Simulation summary

We ran AMSET without the carriers' screening of phonons (r²SCAN's bands fitted to HSE06's, with spin-orbit coupling) on monoclinic Ga3Cu3Te4Se2 (No. 5) and found that its S (AMSET, n_e = 10¹⁹ cm⁻³, T = 600 K) is -172 μV K⁻¹, its 1/τ_POP (electrons, pure crystal, 600 K) is 19.8 per ps, its POP share of the total electron scattering rate at 600 K (pure crystal) is 89 % and its σ (AMSET, n_e = 10¹⁹ cm⁻³, T = 600 K) is 400 S/cm.
We ran AMSET without the carriers' screening of phonons (r²SCAN's bands fitted to HSE06's, with spin-orbit coupling) on Cd2SnGeP4 (I-4) and found that its S (AMSET, n_e = 10¹⁹ cm⁻³, T = 600 K) is -128 μV K⁻¹ and its 1/τ_POP (electrons, pure crystal, 600 K) is 17.9 per ps.
When monoclinic Ga2Cu2Te3Se (No. 5) is calculated with AMSET without the carriers' screening of phonons (r²SCAN's bands fitted to HSE06's, with spin-orbit coupling), the S (AMSET, n_e = 10¹⁹ cm⁻³, T = 600 K) is -208 μV K⁻¹, the 1/τ_POP (electrons, pure crystal, 600 K) is 20.4 per ps, the POP share of the total electron scattering rate at 600 K (pure crystal) is 86 % and the σ (AMSET, n_e = 10¹⁹ cm⁻³, T = 600 K) is 358 S/cm.
We ran AMSET without the carriers' screening of phonons (r²SCAN's bands fitted to HSE06's, with spin-orbit coupling) on monoclinic SnHfO4 (No. 13) (temperature: 600, bands: hse06, carriers: electrons, doping: 19) and found that its S (AMSET, n_e = 10¹⁹ cm⁻³, T = 600 K) is -255 μV K⁻¹, its maximum n-type power factor at 600 K (AMSET) is 1.9 μW/(cm K²), its n-type PF_max at 600 K (AMSET, best axis) is 2.8 μW/(cm K²), its thermoelectric power factor (PF) anisotropy ratio, best/worst axis, with electron doping optimised for the best axis (AMSET, T = 600 K) is 8.3 and its zT_max (n-type, 600 K, assumed κ_lat) is 0.10.